Crystal, Space group, Theory, CIELAB lightness, CIELAB red-green coordinate a*, CIE 1976 b* coordinate, Chroma (C*ab)
Cu2GeO3, "Imm2, orthorhombic", r2SCAN, 49, 0.00, -1, 1